Computed values

formula, space group, theory, density of states within about 0.2 eV of the Fermi energy [states/eV per atom]
hexagonal Ti2Pd2InGa, P-6m2, rVV10, 0.750